Simulation summary

We ran r²SCAN on Zn₇Ga₃ in C2/m, monoclinic and found that its avg. Bader vol. (Zn) is 15.1 Å^3 and its avg. Bader vol. (Ga) is 17.1 Å^3.

When HfZrCo in Fmmm, orthorhombic is calculated with r²SCAN, the avg. Bader vol. (Hf) is 18.2 Å^3, the avg. Bader vol. (Zr) is 17.2 Å^3 and the avg. Bader vol. (Co) is 19.4 Å^3.